Calculated properties

Formula & Symmetry & Case & Functional & Result \\
\hline
LaRh2(111) (Fd-3m)/PtSe2(0001) (P-3m1) & - & - & r2SCAN+rVV10 & work of separation 1.59 J/m²; shortest distance across 2.29 Å; contact potential -1.97 eV \\
La6Ag3N2 & I4/mmm & - & r²SCAN & colour CIELAB (L*) 73; colour CIELAB (a*) 7; colour CIELAB (b*) 13; colour CIELAB (C*) 15 \\
tetragonal MgMnInO4 & P4_122 & - & r2SCAN+U & largest spin moment within a sphere 3.39 μB; best other order less best altermagnet -3.7 meV per magnetic atom \\
(010) beta-iron tetraphosphide surface & - & terminated by FeP2 over 2 P, from the bulk band edges & r²SCAN & surface electron affinity 4.2 eV \\